Calculated properties

## BaNi3As3 (Pm-3n)
r²SCAN results
cell volume: 274.5 Å³
number of atoms in the cell: 14

## zinc-blende TaC
LDA results
cell volume: 108.7 Å³
number of atoms in the cell: 8

## BaTl2Mo2O8 (R-3m, No. 166)
r²SCAN results
cell volume (hexagonal axes, 39 atoms): 700.4 Å³

## Ti3Pt4Sb4 (I-42m, No. 121)
r2SCAN+rVV10 results
cell volume: 464.6 Å³
number of formula units Z: 2

## HfNbO4 (P-4m2)
MACE-MPA-0 (machine-learned potential) results
cell volume: 66.34 Å³
number of atoms in the cell: 6

## RbCuI2Cl6 (P-1, No. 2)
r2SCAN+rVV10 results
cell volume (Z = 1): 309.2 Å³

## LaY2SnPo2 (P-3m1)
r2SCAN+rVV10 results
cell volume (6 atoms): 196.1 Å³

## YRh2Ga3 (P6/mmm, No. 191)
r²SCAN results
cell volume: 101.4 Å³
number of atoms in the cell: 6
volume per atom: 16.90 Å³

## BaCaSc4O8 (F-43m, No. 216)
OFR2 results
cell volume: 787.0 Å³
number of formula units Z: 4

## Ti2Au2Al3Ga (Fmmm, No. 69)
PET-MAD-S 1.6 (machine-learned potential) results
cell volume: 500.2 Å³
number of formula units Z: 4

## CaMgRh2Ge2 (P-3m1, No. 164)
PET-OMat-S (machine-learned potential) results
cell volume: 110.9 Å³
number of atoms in the cell: 6

## NiSiS (P213, No. 198)
PBE results
cell volume: 169.9 Å³
number of atoms in the cell: 12
volume per atom: 14.16 Å³